r2SCAN gives PtCu4Zn3 (space group Pmma) a distance to the convex hull of 57 meV/atom, a cohesive energy (E_coh) of 3.39 eV atom⁻¹, a DOS at the Fermi level of 0.28 per eV per atom, an unenhanced Sommerfeld coefficient γ of 5.36 mJ/(mol K²), a density of 10.52 g/cm3 and an E_form (SOC) of -0.174 eV atom⁻¹.

r2SCAN gives K₄O₁₀P₂U (space group P4₂/nmc) a Cv (T = 50 K) of 100 J/(mol K), a Cv (T = 100 K) of 189 J/(mol K), a Cv (T = 200 K) of 270 J/(mol K), a Cv (T = 298 K) of 316 J/(mol K), a Cv (T = 600 K) of 382 J/(mol K) and a Cv (T = 1000 K) of 406 J/(mol K).

PBEsol+DMFT predicts that Co₂GeTi (space group P4/mmm) has an electronic heat capacity coefficient of 14.096 mJ/(mol K²).

r2SCAN gives Au₂CaGaSn (space group P4/nmm) a distance to the convex hull of 24 meV/atom, a cohesive energy (E_coh) of 3.56 eV atom⁻¹, a DOS at the Fermi level of 0.40 per eV per atom, an unenhanced Sommerfeld coefficient γ of 4.75 mJ/(mol K²), a density of 9.31 g/cm3 and an E_form (SOC) of -0.563 eV atom⁻¹.

r2SCAN gives C₃Mo₂ScTi (space group Cm) a distance to the convex hull of 117 meV/atom, a cohesive energy (E_coh) of 6.59 eV atom⁻¹, a DOS at the Fermi level of 0.36 per eV per atom, an unenhanced Sommerfeld coefficient γ of 6.02 mJ/(mol K²) and a density of 6.25 g/cm3.

a learned potential, harmonic, on a structure that the potential relaxed and DFT didn't gives BiGaO3 (space group Pcca) a MLIP ratio of the top to the bottom of the first phonon gap (1 if gapless) of 1.08, a zero-point energy from a machine-learned potential of 60.6 meV/atom and a S_vib (298 K, MLIP) of 118.0 J/(mol K).

r2SCAN+rVV10 predicts that S₂SbSn₆Te₃ (space group C2/m) has a distance to the convex hull of 72 meV/atom, a cohesive energy (E_coh) of 3.35 eV atom⁻¹, a DOS at the Fermi level of 0.33 per eV per atom, an unenhanced Sommerfeld coefficient γ of 9.2 mJ/(mol K²), a density of 6.25 g/cm3 and an E_form (SOC) of -0.236 eV atom⁻¹.

r2SCAN+rVV10 predicts that non-crystalline Zn₀.₄₂Sn₀.₃₁Zr₀.₂₂In₀.₀₅O₁.₅₅ (remark: a learned potential made the glass) has a S_vib(300 K) of 2.51 k_B per atom and a zero-point energy (ZPE) of 64.0 meV/atom.